DFT results

Task: estimate the r2SCAN+rVV10 result for In$_{2}$Sn$_{2}$Te$_{3}$ (R$\bar{3}$m).
Answer: unit-cell volume (hexagonal axes, 21 atoms) 657.1 Å³